## Li3LaY2Se6 [C2/m]
r2SCAN results
vibrational entropy at 50 K: 53 J/(mol K)
vibrational entropy at 100 K: 166 J/(mol K)
vibrational entropy at 200 K: 337 J/(mol K)
vibrational entropy at 298 K: 449 J/(mol K)
vibrational entropy at 600 K: 654 J/(mol K)
vibrational entropy at 1000 K: 805 J/(mol K)

## KTeOF3 [P21]
r2SCAN results
vibrational entropy at 50 K: 32.4 J/(mol K)
vibrational entropy at 100 K: 75.6 J/(mol K)
vibrational entropy at 200 K: 142.8 J/(mol K)
vibrational entropy at 298 K: 191.4 J/(mol K)
vibrational entropy at 600 K: 286.8 J/(mol K)
vibrational entropy at 1000 K: 361.2 J/(mol K)

## La3AlVSe7 [P63]
r2SCAN+rVV10 results
vibrational entropy at 50 K: 58 J/(mol K)
vibrational entropy at 100 K: 168 J/(mol K)
vibrational entropy at 200 K: 335 J/(mol K)
vibrational entropy at 298 K: 445 J/(mol K)
vibrational entropy at 600 K: 648 J/(mol K)
vibrational entropy at 1000 K: 799 J/(mol K)

## cubic cadmium(II) fluoride (CdF2)
r2SCAN results
vibrational entropy at 50 K: 6.3 J/(mol K)
vibrational entropy at 100 K: 23.4 J/(mol K)
vibrational entropy at 200 K: 57.0 J/(mol K)
vibrational entropy at 298 K: 82.5 J/(mol K)
vibrational entropy at 600 K: 131.7 J/(mol K)
vibrational entropy at 1000 K: 169.2 J/(mol K)
observed: standard entropy 77.4 J/(mol K) (single crystal, 298 K)